Calculated properties

KTi(SO4)2·H2O (P21/m) by r2SCAN+U -> elastic stiffness C11 53.0 GPa, elastic stiffness C12 31.3 GPa, elastic stiffness C13 13.0 GPa, elastic stiffness C22 150 GPa, elastic stiffness C23 25.0 GPa, elastic stiffness C33 61.5 GPa